Computed values

## zinc sulphide (ZnS) (P4<sub>2</sub>/mnm, No. 136), (110)-oriented surface
r2SCAN meta-GGA results
γ<sub>surf</sub>: 0.5 J m⁻²

## HfAuZn<sub>11</sub> (C2/m, No. 12)
r2SCAN meta-GGA results
formation energy from the elements: -0.1 eV/atom

## LiMn<sub>3</sub>Te<sub>4</sub> (P-43m, No. 215), double counting: fixed, bands: r2scan, kelvin: 600, wavelength: 5000
r²SCAN+DMFT at 600 K with no U on the anions and a fixed double counting results
band gap in the paramagnetic state (DMFT optics): 0.0 eV
R(5000 nm) from DMFT: 70 %
DMFT absorption coefficient at 5000 nm: 13.3 per μm
DMFT optical conductivity integrated up to 0.5 eV, normalized to the band-structure value: 49 %
flat-surface solar absorptivity calculated by DMFT: 71 %
DMFT-calculated visible light transmission (VLT) through a 10 nm metal layer: 54 %

## C2/c SrSiO3(11-1) on C2/m Ca3V2O8(100)
r²SCAN+rVV10 results
ideal work of separation: 1.32 J m⁻²
minimum atom–atom distance between film and substrate: 2.23 angstrom
interface dipole (ID): -0.316 eV

## MnCrTi(PO<sub>4</sub>)<sub>3</sub> (R3c, No. 161)
HSE06 hybrid DFT results
electronic contribution to the dielectric constant: 3.22
optical index n: 1.79
birefringence: 0.028
normal-incidence reflectivity from ε<sub>∞</sub>: 0.081
electronic polarizability: 22.3 Å³ per formula unit

## O1-NiO2 (P-3m1), -1.5% uniaxial strain along [0001]
HSE06+D3 results
V/N: 10 A^3/atom

## KPd<sub>2</sub>P<sub>2</sub> (C2/m, No. 12)
r2SCAN meta-GGA results
3p orbital population per K atom (occupied states): 6.0
mean energy of the filled potassium 3p states measured from the Fermi level: -15.19 eV
4d orbital population per Pd atom (occupied states): 9.2
mean energy of the filled palladium 4d states measured from the Fermi level: -4.05 eV
3p orbital population per P atom (occupied states): 3.7
mean energy of the filled phosphorus 3p states measured from the Fermi level: -4.25 eV

## Ba<sub>3</sub>Ga<sub>2</sub> (Cmmm, No. 65)
r2SCAN meta-GGA results
formation energy from the elements: -0.3 eV/atom

## BaMg<sub>5</sub>Au<sub>3</sub> (Cmcm, No. 63)
r2SCAN meta-GGA results
calculated VBM–CBM gap: 0.0 eV

## SrNbIr (P4/nmm, No. 129)
PET-OMat-S (machine-learned potential) results
V/N: 26 A^3/atom

## ordered In<sub>0.6</sub>Al<sub>0.2</sub>Ga<sub>0.2</sub>P<sub>0.2</sub>As<sub>0.8</sub> (C2, No. 5)
HSE06 hybrid DFT results
V/N: 25 A^3/atom

## Fr<sub>4</sub>AmO<sub>4</sub> (C2/m, No. 12)
r²SCAN+rVV10 shifted to the HSE06 gap results
calculated absorption onset energy minus bandgap: 0.06 eV
direct absorption onset at α = 10 μm⁻¹: 3.52 eV
direct absorption coefficient at 589 nm: 1.6 per μm
limiting efficiency of a 0.5-micrometre-thick solar cell based on the direct absorption spectrum: 23.5 %

## Co<sub>2</sub>IrAl<sub>4</sub> (R-3m, No. 166)
r2SCAN meta-GGA results
plasma frequency ω<sub>p</sub>: 3.39 eV
v<sub>F</sub>,rms: 3.16 ×10⁵ m/s
figure of merit ρ<sub>0λ</sub>: 15.9 ×10⁻¹⁶ Ω m²
ħω_p,min: 2.43 eV
ħω_p (max): 3.79 eV
resistivity scaling figure of merit ρλ for the best axis: 13.1 ×10⁻¹⁶ Ω m²

## amorphous In51Ge22Si14Zn13 oxide
r²SCAN+rVV10 results
remark: a learned potential made the glass
density: 5.525 g/cm^3
Young's modulus (Y): 87.0 GPa
mean cationic coordination number ⟨CN⟩: 4.98
mean bond length ⟨d⟩: 2.006 angstrom
formation energy: -1.94 eV/atom

## Sc<sub>3</sub>MgRu<sub>4</sub> (R-3m, No. 166)
r2SCAN meta-GGA results
average Bader charge of Sc: 1.47 e
average Bader charge of Mg: 1.57 e
average Bader charge of Ru: -1.50 e

## Cu2ZnCl4 (I-42m)
r2SCAN meta-GGA results
density: 3.66 g/cm^3
signed distance to the hull of all other phases (positive above): 27 meV atom⁻¹
cohesive energy: 2.98 eV/atom

## BeGeN2 (Pna21), Cr on Ge's site
HSE06 hybrid DFT results
charge-state transition level (2-/-) referenced to the VBM: 4.21 eV
charge-state transition level (2-/-) under the CBM: 0.82 eV

## La4SiSe2S (P2/m)
r2SCAN meta-GGA results
temperature coefficient of resistance (TCR) at 300 K: 0.36 % per K
specific electrical resistance at 77 K: 4.4 micro-ohm cm
resistivity of a 8 nm nanowire along the most favorable of the three axes at 300 K: 49 micro-ohm cm
current-weighted MFP at 300 K: 8.5 nm
Drude relaxation time at 300 K: 13 fs
electronic contribution to the thermal conductivity at 300 K (Wiedemann–Franz law): 28 W/(m K)

## C<sub>7</sub>H<sub>14</sub>CuN<sub>4</sub>S<sub>2</sub> (P2<sub>1</sub>, No. 4)
r²SCAN+rVV10 results
V/N: 10 A^3/atom

## SrPd<sub>3</sub>Ga<sub>2</sub> (P6/mmm, No. 191)
r2SCAN meta-GGA results
formation energy from the elements: -0.8 eV/atom

## C10H18O2 (P21)
r²SCAN+rVV10 results
electron effective mass m*: 9.30 m₀

## Ba3CeTh2N6 (C2/m)
r²SCAN shifted to the HSE06 gap results
589 nm index of refraction with vibration direction nearly normal to (001): 2.80
b-axis refractive index at 589 nm: 2.93
index of refraction at 589 nm along a principal axis tilted 3° from a: 2.94

## ScAg<sub>2</sub>Al (P6<sub>3</sub>/mmc, No. 194)
r2SCAN meta-GGA results
real permittivity ε′ at 633 nm: 2.2
imaginary part of the relative permittivity at 633 nm: 19

## TaVMn<sub>2</sub> (P4/mmm, No. 123)
r2SCAN meta-GGA results
real permittivity ε′ at 633 nm: 8.0
imaginary part of the relative permittivity at 633 nm: 42